Calculated properties

rhombohedral Cd4Te3S (#160) by G₀W₀@r2SCAN => electron energy at the onset of rapid impact ionization from G0W0 6.93 eV, calculated G₀W₀ QP energy gap taken as input to the ionization rates 1.29 eV, G0W0 onset of fast hole-initiated impact ionisation 7.8 eV, G0W0 quasiparticle lifetime of electrons 15 eV above the conduction band minimum 0.60 fs